Computed values

With PBEsol, we obtain for Au2ZnSiS2Se2 (C2) a unit cell volume (Z = 2) of 346.0 Å³.